DFT results

Task: estimate the r2SCAN+U result for K3NaFeWO8 (space group P3m1).
Answer: unit cell volume (14 atoms) 229.0 Å³

Task: estimate the revPBE result for monoclinic Ta₂NbVO₁₀ (space group Pm).
Answer: unit cell volume (Z = 1) 179.7 Å³

Task: estimate the PET-OMAD-S (machine-learned potential) result for tetragonal hafnium titanate (space group P4/nbm).
Answer: unit cell volume 122.9 Å³ and number of atoms in the cell 12

Q: What does PET-OMAD-S (machine-learned potential) give for orthorhombic Ta₃Ga₄ (space group Immm)?
A: The unit cell volume (Z = 2) is 222.2 Å³ and the volume per atom is 15.87 Å³.

Q: What does DFT (r2SCAN) give for orthorhombic sodium hydroxide (space group Pbcm)?
A: The unit cell volume (Z = 4) is 113.6 Å³ and the volume per atom is 9.470 Å³.

Task: estimate the hybrid DFT (HSE06) result for MoAu (space group P21/m).
Answer: unit cell volume 67.17 Å³ and number of atoms in the cell 4

Q: What does r2SCAN+D3(BJ) give for cubic silane (space group I4̄3m) (remark: doubtful: two programs disagree under rev-vdW-DF2)?
A: The unit cell volume is 128.2 Å³ and the number of atoms in the cell is 10.

Q: What does DFT (r2SCAN) give for tetragonal SrCaTi₂O₆ (space group P4mm)?
A: The unit cell volume (10 atoms) is 117.6 Å³.

Q: What does MACE-MPA-0+D3(BJ) (machine-learned potential) give for trigonal CuSbPCl (space group P3m1)?
A: The unit cell volume is 78.55 Å³ and the number of formula units Z is 1.

Q: What does r2SCAN+rVV10 give for monoclinic CsSbSe₂ (space group P2₁/c)?
A: The unit cell volume is 564.8 Å³ and the number of atoms in the cell is 16.

Q: What does r2SCAN+rVV10 give for cubic Ba₂BiScO₆ (space group Fm3̄m)?
A: The unit cell volume (40 atoms) is 583.2 Å³.

Q: What does PET-OMat-S (machine-learned potential) give for orthorhombic In₃GaNAs₃ (space group Amm2)?
A: The unit cell volume is 392.9 Å³ and the number of atoms in the cell is 16.

Task: estimate the DFT (r2SCAN) result for Tl2Se5 (space group I4/m).
Answer: unit cell volume 409.9 Å³ and number of atoms in the cell 14

Q: What does PET-MAD-S 1.6 (machine-learned potential) give for hexagonal PbBPF₁₀ (space group P6̄2m)?
A: The unit cell volume is 530.5 Å³ and the number of atoms in the cell is 39.

Q: What does hybrid DFT (HSE06) give for Sc(CO3)F (space group Pmma)?
A: The unit cell volume is 156.1 Å³ and the number of atoms in the cell is 12.

Task: estimate the DFT (r2SCAN) result for triclinic Mg₄BeSi₅F₃₀ (space group P1).
Answer: unit cell volume (40 atoms) 441.2 Å³